Simulation summary

When LaAg2Zn4 in I4/mmm is calculated with DFT (r2SCAN), the Im ε_inter at ħω = 0.5 eV is 33, the Im ε_inter at ħω = 0.75 eV is 36, the Im ε_inter at ħω = 1 eV is 23, the Im ε_inter at ħω = 1.25 eV is 40, the Im ε_inter at ħω = 1.5 eV is 36 and the Im ε_inter at ħω = 2 eV is 28.

When S1 Se2 in C2 (evaluated at temperature T = 600 K) is calculated with r2SCAN+rVV10, the phononic part of the thermal conductivity for heat flow along the crystallographic a axis is 0.47 W m-1 K-1, the κL,b is 0.38 W m-1 K-1 and the κph ∥ c is 1.9 W m-1 K-1.

When Br8 Na1 Np1 Pb2 in P2/m is calculated with r2SCAN+rVV10 shifted to the HSE06 gap, the threshold energy for direct absorption of 1 per micrometer is 3.61 eV, the calculated offset of the absorption onset above the band gap is 0.33 eV, the threshold energy for direct absorption of 10 per micrometer is 4.43 eV, the direct-transition absorption coefficient α(589 nm) is 0.00 per μm and the ideal solar cell efficiency η (thickness L = 0.5 μm, direct absorption) is 1.0 %.

We ran DFT (r2SCAN) on Na2SrV4O12 in P4/nbm and found that its modulus of rigidity is 26.4 GPa, its Young modulus is 66.1 GPa, its Poisson ratio (ν) is 0.25, its density ρ is 3.17 g/cm^3, its bulk modulus is 43.8 GPa and its elastic anisotropy index Aᵁ is 0.22.

We ran r2SCAN+rVV10 on Ba1 Ca2 P1 Sb1 in P4mm and found that its lattice vibrational free energy at 50 K is 26 meV per atom, its lattice vibrational free energy at 100 K is 20 meV per atom, its lattice vibrational free energy at 200 K is -5 meV per atom, its lattice vibrational free energy at 298 K is -41 meV per atom, its lattice vibrational free energy at 600 K is -194 meV per atom and its lattice vibrational free energy at 1000 K is -457 meV per atom.

We ran r2SCAN+U on F6 Ni1 Sn1 in R-3 and found that its energy above the convex hull is 0.0 meV per atom, its density ρ is 4.67 g/cm^3 and its energy of formation including the spin-orbit interaction is -2.583 eV/atom.

When a-Al0.6Hf0.28Si0.12O0.78N0.613 is calculated with r2SCAN+rVV10 (remark: a learned potential made the glass), the electronic contribution to the dielectric constant is 4.13 and the static dielectric constant ε0 is 13.1.

When n-type carriers in rhombohedral AgBiSe2 is calculated with HSE06 + spin-orbit coupling, the maximum PF/τ at 300 K with a Seebeck coefficient of at least 100 μV/K in magnitude is 4.7 ×10¹⁰ W/(m K² s), the maximum PF/τ at 600 K with a Seebeck coefficient of at least 100 μV/K in magnitude is 14 ×10¹⁰ W/(m K² s) and the maximum PF/τ at 900 K with a Seebeck coefficient of at least 100 μV/K in magnitude is 38 ×10¹⁰ W/(m K² s).